- CsBO2 [R-3c]: r2SCAN meta-GGA electron Fröhlich coupling constant 4.82, electron-polaron binding energy Eb 143 meV, electron-polaron mass m_pol 2.0 m_0, mean longitudinal optical phonon energy 27 meV